First-principles data

According to strained cells' levels (r²SCAN, without spin-orbit coupling), BiSbTe3 [R3m] (temperature: 600, bands: hse06, carriers: holes, doping: 19) has a hole deformation potential of 4.5 eV. According to strained cells' levels (r²SCAN, without spin-orbit coupling), zinc-blende indium monophosphide [F-43m] (temperature: 600, bands: hse06, carriers: holes, doping: 19) has a hole deformation potential of 1.9 eV.